Calculated properties

1. BiNbO₄ (Cmc2₁, #36), (110) surface plane, top layer O, then Bi, O and O: r2SCAN meta-GGA surface energy γ 0.70 J m⁻²
2. BaSrF (P4/nmm), (203) surface: r2SCAN meta-GGA surface energy γ 0.37 J m⁻²
3. InGaNAs (R3m, #160), (112̄0) surface plane, 3.7 Å thick: DFT (PBEsol) surface energy γ 0.30 J m⁻²
4. YScAgCu (F-43m), (110) surface, 4.8 Å film: DFT (PBEsol) surface energy γ 1.14 J m⁻²
5. Zr₅C₂N₃ (I4/mmm, #139), (110) surface plane, 9.2 Å thick: r2SCAN+rVV10 surface energy γ 1.81 J m⁻²
6. Mo₃Al₂C (P4₁32, #213), (211) surface plane: r2SCAN meta-GGA surface energy γ 2.29 J m⁻²
7. ScNi4As2 (P42/mnm), (110) surface, no spin: r2SCAN meta-GGA surface energy γ 1.53 J m⁻²
8. FeIr4Al2B (Amm2), (015) surface: r2SCAN meta-GGA surface energy γ 2.00 J m⁻²
9. InAl₈ (I4/mmm, #139), (001) surface plane, 6.0 Å thick: vdW-DF2 (remark: doubtful: it includes the strain energy of another functional's geometry) surface energy γ 0.46 J m⁻²
10. Al₂SiO₅ (Pbam, #55), (100) surface plane: r2SCAN meta-GGA surface energy γ 1.34 J m⁻²
11. Sr3Au2Ga4 (C2/m), (001) surface, 16.9 Å film: r2SCAN meta-GGA surface energy γ 0.55 J m⁻²
12. Pt2Mo-type VNi2 (Immm), (015) surface, no spin: r2SCAN+rVV10 surface energy γ 3.34 J m⁻²
13. Ta2NbWC4 (P4mm), (110) surface, 6.6 Å film: DFT (PBEsol) surface energy γ 1.72 J m⁻²
14. Lu₂Fe₃Al (R3̄m, #166), (112̄3) surface plane: r2SCAN meta-GGA surface energy γ 1.69 J m⁻²
15. Ba₂PdO₂F₂ (I4/mmm, #139), (103) surface plane, top layer half a plane of O, then F: r2SCAN meta-GGA surface energy γ 0.67 J m⁻²
16. Cs₂HfTe₃ (C2/c, #15), (311̄) surface plane: r2SCAN meta-GGA surface energy γ 0.18 J m⁻²
17. Mn3Rh13 (Amm2), (011) surface: r2SCAN meta-GGA surface energy γ 2.29 J m⁻²
18. Er₂Fe₆Co₆P₇ (P6̄, #174), (112̄0) surface plane: r2SCAN meta-GGA surface energy γ 2.17 J m⁻²
19. Mg₂NiTa₂O₈ (C2/c, #15), (001) surface plane, top layer O, then 2 O: r2SCAN+U surface energy γ 1.35 J m⁻²
20. Rh₅Cu (C2/m, #12), (010) surface plane, 3.8 Å thick: HSE06 hybrid DFT (remark: doubtful: it includes the strain energy of another functional's geometry) surface energy γ 2.35 J m⁻²
21. Na₃TaNb₂O₆ (P6̄m2, #187), (0001) surface plane: r2SCAN meta-GGA (remark: may be polar) surface energy γ 1.02 J m⁻²
22. Ta₆C₃N (R3, #146), (011̄2) surface plane: r2SCAN meta-GGA surface energy γ 2.61 J m⁻²
23. Ta₂V₄O₉ (P3̄c1, #165), (101̄0) surface plane: r2SCAN meta-GGA surface energy γ 1.55 J m⁻²
24. W2MnB4 (Immm), (112) surface: DFT (PBEsol) surface energy γ 2.20 J m⁻²
25. Mo3CoNi2Si3 (Imm2), (010) surface, 6.1 Å film: DFT-LDA (remark: doubtful: it includes the strain energy of another functional's geometry) surface energy γ 2.32 J m⁻²
26. Na₂MnGeO₄ (Pc, #7), (102̄) surface plane: r2SCAN+U surface energy γ 0.87 J m⁻²
27. Cu₂HfGa (P6₃/mmc, #194), (202̄1) surface plane: DFT (PBEsol) surface energy γ 2.18 J m⁻²
28. Mg₂Cd₂Se₃Te (R3m, #160), (112̄0) surface plane, 10.8 Å thick: DFT (PBEsol) surface energy γ 0.36 J m⁻²
29. Bi₂TeSe₂ (Pnma, #62), (201) surface plane: r2SCAN+rVV10 surface energy γ 0.32 J m⁻²
30. melilite-type Ba₂FeGe₂O₇, (100) surface plane, top layer Ba, then O and GeO: r2SCAN+U surface energy γ 1.10 J m⁻²
31. Al3SiCN3 (P3m1), (11-21) surface: r2SCAN meta-GGA (remark: may be polar) surface energy γ 2.98 J m⁻²
32. Ga₂SiTe (I4̄2d, #122), (102) surface plane: r2SCAN meta-GGA surface energy γ 0.73 J m⁻²